r²SCAN+rVV10 shifted to the HSE06 gap run on Cs2LiAlAs2 [Ibam] finished: refractive index n_a at 589 nm = 2.86, index of refraction along b at a wavelength of 589 nm = 2.76, index of refraction along c at a wavelength of 589 nm = 2.97
RPA+ on HSE06's orbitals run on TiO2 (titanium dioxide), Ti-vacancy-assisted migration of Ti-site Hf, rutile, q = -4 (remark: this method missed its lab check) finished: barrier height for migration in the [0 0 1] direction = 2.54 eV
hybrid DFT (HSE06) run on OsBrCl4 [P-1] finished: computed band gap E_g = 1.7 eV
DFT (r2SCAN) run on SnNiCoSc [F-43m] finished: mean Sc Bader volume = 10.2 Å3, mean Co Bader volume = 15.1 Å3, mean Ni Bader volume = 15.5 Å3, mean Sn Bader volume = 20.0 Å3
rVV10 run on MoSSe [Cm], biaxial ε_∥ = +0.75%, (100) plane finished: lowest zone-center optical phonon frequency (negative if imaginary) = 113.7 cm^-1
hybrid DFT (HSE06) run on BiLa6Se8 [Fm-3m] finished: cell volume per atom = 30 Å³/atom
PET-OMAD-S (machine-learned potential) run on Cd5SSeTe3 [R3m], +0.8% uniaxial strain along [0001] finished: cell volume per atom = 31 Å³/atom
DFT (r2SCAN) run on InZn11Au [C2/m] finished: Drude plasma energy ħΩ_p = 6.67 eV, RMS Fermi velocity = 9.89 ×10⁵ m/s, ρλ = 11.8 ×10⁻¹⁶ Ω m², ω_p,min = 6.51 eV, ħω_p (max) = 6.77 eV, ρ_0λ along the best axis = 11.2 ×10⁻¹⁶ Ω m²
r²SCAN+U shifted to the HSE06 gap run on MnTiO3 (manganese titanate) [Cmcm] finished: direct absorption onset at α = 1 μm⁻¹ = 4.11 eV, computed excess of the optical onset over the energy gap = 0.97 eV, direct absorption onset at α = 10 μm⁻¹ = 4.70 eV, α_direct at λ = 589 nm = 0.00 per μm, ideal solar cell efficiency for a 0.5 μm thick absorber with direct absorption only = 0.2 %
DFT (r2SCAN) run on La3ONSe2 [C2/m], for T = 300 K finished: frequency ω at which the normalized cumulative κ_L of 100 nm grains reaches 50% = 64 cm^-1, frequency ω at which the normalized cumulative κ_L of 100 nm grains reaches 90% = 162 cm^-1
r²SCAN+rVV10 run on Pnma IrGe(001) on P42/nmc HfO2(001) (remark: this method failed a lab check: work of separation) finished: ideal work of separation = 0.863 J/m2
r²SCAN with HSE06 band edges run on largely disordered Lu3Ca on amorphous HfO2 (remark: a learned potential made the glass; doubtful) finished: p-type Schottky barrier height = 4.594 eV